Be₂Zn₂Te₃S (space group Cm, #8) / DFT (r2SCAN) / average nearest-neighbor distance around S (CN = 4): 2.283 Å / average nearest-neighbor distance around Te (CN = 4): 2.544 Å
TlCu₃S₂ (thallium copper sulfide) (space group C2/m, #12) / DFT (r2SCAN) / average nearest-neighbor distance around S (CN = 4): 2.308 Å